Simulation summary

crystal; symmetry; theory; energy above the convex hull [meV atom⁻¹]; cohesive energy (E_coh) [eV per atom]; DOS at EF [per eV per atom]; bare Sommerfeld coefficient [mJ/(mol K²)]; ρ [g cm⁻³]
In3Mg2Y; Cmmm, No. 65; r²SCAN; 15; 2.83; 0.38; 5.34; 5.66